formula; space group; system; functional; result
Ga2Al2N3As; P3m1, No. 156; at 10 GPa; hybrid DFT (HSE06); calculated energy gap 0.00 eV
RhPt4Zn5; P4/mmm, No. 123; -; DFT (r2SCAN); resistivity–mean free path product along the worst axis 23.6 ×10⁻¹⁶ Ω m²
RuGe2; C2/m; 99Ru Mössbauer spectrum; DFT (r2SCAN); "Ru isomer shift relative to Ru metal -0.45 mm/s; Ru quadrupole interaction eQV_zz 0.64 mm/s; main component Vzz of the EFG tensor at Ru 8.20 ×10²¹ V/m²; ruthenium electric field gradient (EFG) asymmetry parameter 0.77"
Na3Ni2GaO6; C2/m; -; hybrid DFT (HSE06); calculated energy gap 2.33 eV